Simulation summary

Within PET-OMAD-S (machine-learned potential), the silver tantalum oxide AgTaO3 in C2/c is found to have a cell volume V (Z = 8) of 629.5 Å³.